zinc blende CdTe (space group F-43m), Te vacancy next to an interstitial H atom by HSE06 => (3+/+) level relative to the valence band maximum 0.07 eV, (3+/+) level's depth below the conduction band minimum 1.44 eV, (+/-) level relative to the valence band maximum 1.48 eV, (+/-) level's depth below the conduction band minimum 0.04 eV
Na2BiSbSe4 (space group I-4m2) by r2SCAN+rVV10 shifted to the HSE06 gap => calculated E_onset − Eg 0.09 eV, direct absorption onset at α = 10 μm⁻¹ 0.47 eV, absorption coefficient at 589 nm from direct transitions 46 per μm, ideal PCE at 0.5 μm absorber thickness (direct transitions only) 6.5 %